Calculations on Na$_6$Cu$_3$Ti$_2$GeO$_{12}$ [C2/m, No. 12] with a learned potential, harmonic, at constant volume, without any electrons' part, on a structure that the potential relaxed and DFT didn't yield a lattice specific heat C$_v$ at 298 K (harmonic phonons, ML potential) of 473 J/(mol K). With PET-MAD, harmonic, at constant volume, on a structure that the potential relaxed and DFT didn't, we obtain for MgHf3Mo [P3] a lattice specific heat C$_v$ at 298 K (harmonic phonons, ML potential) of 120.0 J/(mol K). With PET-MAD, harmonic, at constant volume, on a structure that the potential relaxed and DFT didn't, we obtain for Zn$_2$MoO$_5$ [P2$_1$2$_1$2$_1$, No. 19] a lattice specific heat C$_v$ at 298 K (harmonic phonons, ML potential) of 152.8 J/(mol K). With PET-MAD, harmonic, at constant volume, on a structure that the potential relaxed and DFT didn't, we obtain for YNi$_2$Au$_3$ [C222$_1$, No. 20] a lattice specific heat C$_v$ at 298 K (harmonic phonons, ML potential) of 144.0 J/(mol K). With a learned potential, harmonic, at constant volume, without any electrons' part, on a structure that the potential relaxed and DFT didn't, we obtain for Ni7SbAs2 [P63cm] (element: Sb) a lattice specific heat C$_v$ at 298 K (harmonic phonons, ML potential) of 234 J/(mol K). Calculations on Cu$_3$SF [P2$_1$2$_1$2$_1$, No. 19] with PET-MAD, harmonic, at constant volume, on a structure that the potential relaxed and DFT didn't yield a lattice specific heat C$_v$ at 298 K (harmonic phonons, ML potential) of 116.0 J/(mol K). Calculations on Rh$_2$OS$_2$ [P3$_2$21, No. 154] with PET-MAD, harmonic, at constant volume, on a structure that the potential relaxed and DFT didn't yield a lattice specific heat C$_v$ at 298 K (harmonic phonons, ML potential) of 100.5 J/(mol K). With PET-OMat, harmonic, at constant volume, on a structure that the potential relaxed and DFT didn't, we obtain for Bi$_2$Cu$_2$O$_5$ [P4$_2$/m, No. 84] a lattice specific heat C$_v$ at 298 K (harmonic phonons, ML potential) of 194.4 J/(mol K). Calculations on Sr$_3$Nb$_2$As$_4$ [Pmn2$_1$, No. 31] with PET-MAD, harmonic, at constant volume, on a structure that the potential relaxed and DFT didn't yield a lattice specific heat C$_v$ at 298 K (harmonic phonons, ML potential) of 214.2 J/(mol K). With a learned potential, harmonic, at constant volume, without any electrons' part, on a structure that the potential relaxed and DFT didn't, we obtain for Hf$_5$ZnSb$_3$ [P6$_3$/mcm, No. 193] a lattice specific heat C$_v$ at 298 K (harmonic phonons, ML potential) of 216.0 J/(mol K). As measured, SiO2 (amorphous, vitreous silica) has a heat capacity of 44.4 J/(mol K) (300 K). With a learned potential, harmonic, at constant volume, without any electrons' part, on a structure that the potential relaxed and DFT didn't, we obtain for SiO2 [R-3c] a lattice specific heat C$_v$ at 298 K (harmonic phonons, ML potential) of 43.5 J/(mol K). With PET-MAD, harmonic, at constant volume, on a structure that the potential relaxed and DFT didn't, we obtain for BaY$_2$SnSe$_6$ [C2/m, No. 12] a lattice specific heat C$_v$ at 298 K (harmonic phonons, ML potential) of 241 J/(mol K). With PET-MAD, harmonic, at constant volume, on a structure that the potential relaxed and DFT didn't, we obtain for La$_2$MgPtSe$_5$ [Pnma, No. 62] a lattice specific heat C$_v$ at 298 K (harmonic phonons, ML potential) of 216.0 J/(mol K). Calculations on BaPtPb3 [I4mm] (element: Ba) with a learned potential, harmonic, at constant volume, without any electrons' part, on a structure that the potential relaxed and DFT didn't yield a lattice specific heat C$_v$ at 298 K (harmonic phonons, ML potential) of 123.0 J/(mol K). With a learned potential, harmonic, at constant volume, without any electrons' part, on a structure that the potential relaxed and DFT didn't, we obtain for CoGe [P-62m] a lattice specific heat C$_v$ at 298 K (harmonic phonons, ML potential) of 45.6 J/(mol K). With PET-MAD, harmonic, at constant volume, on a structure that the potential relaxed and DFT didn't, we obtain for BaYCuO3 [Pbcm] a lattice specific heat C$_v$ at 298 K (harmonic phonons, ML potential) of 126.6 J/(mol K).